First-principles data

Compound	Space group	System	Method	Remark	Result
Zn$_2$NCl	Pna2$_1$	-	r2SCAN	-	energy of formation -0.6 eV/atom
ScSe on β-Ga2O3(001)	-	-	r2SCAN	-	interface energy -3.16 J/m²
Cs2ReBr6	Fm-3m	-	r2SCAN+rVV10	-	distance to the next valence band of its spin 0.13 eV
Y$_3$Co$_2$Ge$_7$	Cmmm	-	r2SCAN	-	nearest neighbours (Co–Ge) 2.28 Å; nearest neighbours (Y–Ge) 2.95 Å
Ca$_8$Mg$_5$Zn	Cmmm	at 1 GPa	r2SCAN	-	volume 31 Å³/atom
YAgS2	P-421m	-	r2SCAN	-	electron Frohlich coupling 1.15; electron polaron binding 43 meV; electron polaron mass 0.60 m_e; hole Frohlich coupling 1.36; hole polaron binding 51 meV; hole polaron mass 0.88 m_e
CrAg7	Fm-3m	-	r2SCAN	-	mean Bader charge (Cr) 0.72 e; mean Bader charge (Ag) -0.10 e
CuPd2Br6	C2/c	-	r2SCAN+U+rVV10	-	energy above hull 55 meV/atom; density 5.35 g/cm³
CaAu2SnGe	P4/nmm	-	r2SCAN	-	permittivity at 633 nm (ε1) -0.82; permittivity at 633 nm (ε2) 10
Tl$_3$PaV$_2$Te$_6$	C2/m	-	r2SCAN+rVV10 shifted to the HSE06 gap	-	refractive index at long wavelengths 3.28; electronic permittivity 10.8; refractive index at 589 nm 3.60; birefringence at long wavelengths 0.017; birefringence at 589 nm 0.124; onset of direct absorption at 1 per μm 1.59 eV
BaYSe$_2$F	P4/mmm	p-type conduction	HSE06 + SOC	-	highest power factor over relaxation time (with a coefficient of at least 100 microvolt per K, 300 K) 4.0 ×10¹⁰ W/(m K² s); highest power factor over relaxation time (with a coefficient of at least 100 microvolt per K, 600 K) 26 ×10¹⁰ W/(m K² s)
TlMnInBr4	P21/m	-	r2SCAN+U+rVV10	-	energy above hull 64 meV/atom; density 5.03 g/cm³; formation energy with spin-orbit coupling -0.946 eV/atom
Y$_6$Pd$_2$C	P2$_1$/c	-	r2SCAN	-	plasma frequency 1.63 eV; rms Fermi velocity 1.60 ×10⁵ m/s; resistivity times mean free path 32.5 ×10⁻¹⁶ Ω m²; lowest plasma frequency 1.43 eV; highest plasma frequency 1.83 eV; resistivity times mean free path along best axis 25.2 ×10⁻¹⁶ Ω m²
Pt$_2$SnO$_6$	C2/m	at 300 K	r2SCAN+rVV10	-	lattice thermal conductivity within one 100 nm grain (a) 18 W/(m K); lattice thermal conductivity within one 100 nm grain (b) 49 W/(m K); lattice thermal conductivity within one 100 nm grain (c) 15 W/(m K)
Sb2(PO4)3	R-3	-	r2SCAN	-	electrons per atom (filled shells, Sb 5s) 1.0; band centre from the valence band top (filled shells, Sb 5s) -9.40 eV; electrons per atom (filled shells, Sb 5p) 1.1; band centre from the valence band top (filled shells, Sb 5p) -8.37 eV; electrons per atom (filled shells, P 3p) 1.0; band centre from the valence band top (filled shells, P 3p) -7.37 eV
Nb$_3$B$_4$	Immm	-	r2SCAN	-	longest distance from B to its first shell of neighbours 1.841 Å
W$_2$GaC	R3m	on the lattice of Nb2GaC	PBEsol	-	elastic Debye temperature 330.0 K
LaYC	P3m1	-	r2SCAN+rVV10	-	field gradient Vzz (C) 0.58 ×10²¹ V/m²; field gradient's asymmetry (C) 0.00
tetragonal Zr$_2$Ni (110)/hexagonal BN (0001) Schottky contact	-	-	r2SCAN+rVV10 with HSE06 band edges	this method failed a lab check: a barrier's change between two metals on one substrate	electron barrier 1.76 eV; hole barrier 3.76 eV
CrPO4	Pnma	-	r2SCAN+U	-	hole mass (along c) 4.3 m_e; hole mass (along a) 6.2 m_e; hole mass (along b) 22 m_e
SnGeSi$_6$	I$\bar{4}$	+2.4% biaxial strain in the (100) plane, other dimensions held	CAM-B3LYP	-	calculated band gap 3.5 eV
Y$_3$ScO$_6$	Cmc2$_1$	Ni-for-Sc substitution, in the growth that favours it most	r2SCAN with HSE06 band edges	-	formation energy with Fermi level at valence band top (charge -3) 10.92 eV
Hf$_4$MoPd	P4/mmm	-	PBEsol	-	lowest optical phonon at the zone centre (negative if imaginary) 35.53 cm⁻¹
Sr$_2$ZnSn$_3$	P6$_3$/mmc	-	PBEsol + SOC	-	electron phonon coupling lambda 0.17; three lowest branches share of lambda 28 %; superconducting temperature 0.00 K; superconducting temperature anisotropic 0.00 K; Sommerfeld coefficient with phonon enhancement 2.3 mJ/(K² mol of formula units); states of both spins at Fermi level 0.14 per eV per atom